Computed values

Formula	Space group	System	Functional	Remark	Result
ScAlN2	R3m	-	BEEF-vdW	-	lowest optical phonon at the zone centre (negative if imaginary) 167.2 cm⁻¹
CoSb2-type RhP2	-	T = 600 K	r²SCAN	-	lattice thermal conductivity within one 100 nm grain (a) 10 W/(m K); lattice thermal conductivity within one 100 nm grain (b) 12 W/(m K); lattice thermal conductivity within one 100 nm grain (c) 12 W/(m K)
LuNiAl2	Cmcm	-	LDA	doubtful: it includes the strain energy of another functional's geometry	energy of formation -0.67 eV per atom
Sr4Hf3O10	I4/mmm	at 15 GPa	TASK	-	hole mass (harmonic mean over directions) 1.365 m_e